DFT results

Co2CuGe3 in P4/mmm by DFT (r2SCAN) → total spin moment 0.00 μB per formula unit
Y7Pt3 in P63mc by DFT (r2SCAN) → total spin moment 2.51 μB per formula unit
MgCaAsH in P4/nmm by r2SCAN+rVV10 → total spin moment 0.00 μB per formula unit
PbAgCsF6 in P312 by DFT (r2SCAN) → total spin moment 0.00 μB per formula unit
Cu2NaS2 in P-3m1 by DFT (r2SCAN) → total spin moment 0.00 μB per formula unit
Au3Sr2Si in Cm by DFT (r2SCAN) → total spin moment 0.00 μB per formula unit
Ir2Y2Si in Immm by DFT (r2SCAN) → total spin moment 0.00 μB per formula unit
Pd4CuHg2Sn in P4/mmm by DFT (r2SCAN) → total spin moment 0.00 μB per formula unit
Te2Se in P1 by r2SCAN+rVV10 → total spin moment 0.00 μB per formula unit
Ni2CrTi3P6O24 in R3 by r2SCAN+U → total spin moment 2.00 μB per formula unit
ClO3F in R3m by r2SCAN+rVV10 → total spin moment 0.00 μB per formula unit
Cu2SrO4 in I4_1/a by DFT (r2SCAN) → total spin moment 0.00 μB per formula unit
yttrium oxide bromide in P4/nmm by DFT (r2SCAN) → total spin moment 0.00 μB per formula unit
BiRuS in P213 by DFT (r2SCAN) → total spin moment 0.00 μB per formula unit
VPbH8 in Amm2 by DFT (r2SCAN) (remark: not the ground state) → total spin moment 2.78 μB per formula unit
Fe4ScY in F-43m by DFT (r2SCAN) → total spin moment 6.63 μB per formula unit
P2NBrCl6 in C2/c by r2SCAN+D4 → total spin moment 0.00 μB per formula unit
Ga2MnBr6Cl2 in C2/m by r2SCAN+U+rVV10 → total spin moment 0.00 μB per formula unit
IrSnTeSe6 in P-31m by r2SCAN+rVV10 → total spin moment 0.00 μB per formula unit
AlCdSbSe in R3m by r2SCAN+rVV10 → total spin moment 0.00 μB per formula unit
TaNiO4 in P2/c by r2SCAN+U → total spin moment 1.00 μB per formula unit
Mo5Fe3N8 in R3m by DFT (r2SCAN) → total spin moment 0.00 μB per formula unit
CaMnSi2O6 in R-3 by hybrid DFT (HSE06) (remark: another spin order may be lower) → total spin moment 5.0 μB per formula unit
PtFeLa2N in P4/mmm by DFT (r2SCAN) → total spin moment 0.00 μB per formula unit